Task: estimate the r²SCAN result for ReCo5 [#59].
Answer: density 11.96 g/cm³, energy above competing phases 150 meV/atom, cohesive energy 5.05 eV/atom and states at Fermi level 0.97 per eV per atom

Q: What does r²SCAN give for ZrSb2 [Pnma]?
A: The shear modulus is 56 GPa and the Young's modulus is 138 GPa.

Task: estimate the HSE06+D3(BJ) result for C7H6ClNO4S [P-1] (-1% uniaxial strain along [001]) (remark: doubtful: the cell may not be fully relaxed).
Answer: calculated smallest direct gap 3.657 eV

Q: What does r²SCAN give for VMn3Ir12 [#123]?
A: The magnetisation is 0.15 T and the spin polarisation at Fermi level is 17 %.

Q: What does r²SCAN give for InSn4S5 [#87]?
A: The resistivity times mean free path along worst axis is 54.9 ×10⁻¹⁶ Ω m².

Q: What does r²SCAN give for Y3Rh3InSn2 [#38]?
A: The reflectance (450 nm) is 50 %, the reflectance (550 nm) is 48 %, the reflectance (633 nm) is 45 % and the reflectance (650 nm) is 44 %.

Task: estimate the r²SCAN result for ErIrSi [#62].
Answer: elastic constant (C44) 114 GPa, elastic constant (C55) 93.9 GPa and elastic constant (C66) 96.9 GPa

Task: estimate the PET-OMat-S (machine-learned potential) result for TiTa3Co7Cu [#156].
Answer: bulk modulus 199 GPa

Task: estimate the r²SCAN result for SrO2 (strontium dioxide) [#62] (remark: elastically unstable).
Answer: elastic constant (C11) 106 GPa, elastic constant (C12) 48.7 GPa, elastic constant (C13) 52.4 GPa, elastic constant (C22) 216 GPa, elastic constant (C23) 26.9 GPa and elastic constant (C33) 97.3 GPa

Task: estimate the GLLB-SC result for C4H5N3S [#2].
Answer: mean electron mass 2.39 electron masses

Task: estimate the r²SCAN result for La3YAu2 [#26].
Answer: states at the Fermi level per eV per atom of its element (La 5d) 0.87, states at the Fermi level per eV per atom of its element (La 4f) 0.12, states at the Fermi level per eV per atom of its element (Y 4d) 0.88 and states at the Fermi level per eV per atom of its element (Au 5d) 0.072

Task: estimate the r²SCAN+rVV10 result for a ZrGe(110) [Pnma]/InGaSb2(100) [P-4m2] [zincblende (110)] junction.
Answer: shortest distance across 2.66 Å and interface dipole -0.37 eV

Task: estimate the r²SCAN result for Tl2Ti2O5 [#12].
Answer: mean Bader charge (Tl) 0.75 e, mean Bader charge (Ti) 2.27 e and mean Bader charge (O) -1.21 e

Task: estimate the r²SCAN result for ordered Hg0.5Zn0.5F3 [#2].
Answer: interband ε2 (0.5 eV) 16, interband ε2 (0.75 eV) 15, interband ε2 (1 eV) 12, interband ε2 (1.25 eV) 4.5, interband ε2 (1.5 eV) 2.5 and interband ε2 (2 eV) 6.1

Q: What does r²SCAN with HSE06 band edges give for O vacancy in Y2Mo3O12 [P-421m] (site 8f at 0.04 0.81 0.1, in the growth that favours it most) (remark: further charges may be stable)?
A: The formation energy with Fermi level at valence band top (charge +2) is -4.46 eV, the formation energy with Fermi level at valence band top (charge +1) is -1.14 eV and the formation energy with Fermi level at valence band top (charge 0) is 2.88 eV.

Task: estimate the r²SCAN result for RhIrCuSn [#216].
Answer: colour CIELAB (L*) 78, colour CIELAB (a*) -2, colour CIELAB (b*) 8 and colour CIELAB (C*) 8

Task: estimate the r²SCAN result for YWN3 [R3c].
Answer: largest Pockels coefficient 16.7 pm/V, largest n3r 547 pm/V and largest n3r over the permittivity along the field 15.2 pm/V

Task: estimate the PBEsol result for the (100) surface of AgZn2BO4 [#121] (11.8 Å film).
Answer: surface electron affinity 5.87 eV

Q: What does r²SCAN + SOC give for hole carriers in stannite Ag2CdSnSe4 (remark: The undoped crystal's own electrons and holes change the coefficient by 10 μV/K or more up to 10¹⁸ per cm³ at 300 K, up to 10¹⁹ at 600 K and up to 10²⁰ at 900 K, and the second set's often at heavier doping and lower temperature too. Those values, of which some even have their sign reversed, hang on the gap, and on giving electrons and holes the same relaxation time. r2SCAN usually makes a gap too narrow. HSE06 gives these bands a gap of 0.65 eV)?
A: The highest power factor over relaxation time (300 K) is 12 ×10¹⁰ W/(m K² s), the highest power factor over relaxation time (600 K) is 38 ×10¹⁰ W/(m K² s) and the highest power factor over relaxation time (900 K) is 62 ×10¹⁰ W/(m K² s).

Q: What does r²SCAN's bands fitted to HSE06's (with spin-orbit coupling) give for Ba4In2Te2Se5 [P4/mbm]?
A: The band gap of the bands used, in HSE06 with spin-orbit coupling is 2.53 eV.

Task: estimate the r²SCAN result for CaAg2Sn [#225].
Answer: volume 21.5 Å³ per atom

Q: What does r²SCAN+rVV10 give for an AlP(100) [F-43m]/Cu2HgSiTe4(001) [I-42m] junction?
A: The work of separation is 0.67 J/m², the shortest distance across is 2.22 Å and the interface dipole is 0.69 eV.

Task: estimate the r²SCAN result for C14 Laves phase DyTc2.
Answer: absorption of a small sphere in water (400 to 700 nm) 11 μm²/μm³ and absorption of a small sphere in water (700 to 1350 nm) 3.1 μm²/μm³

Q: What does r²SCAN+rVV10 give for CdSn2As2 [#7]?
A: The net moment is 0.00 μB per atom.